Computed values

Cd₄MgSe₂Te₃ (R3m, No. 160); PET-MAD-S 1.6 (machine-learned potential); cell volume V (hexagonal axes) 968.4 Å³; number of formula units Z 3
Pt (Fm-3m); r2SCAN; cell volume V (4 atoms) 61.34 Å³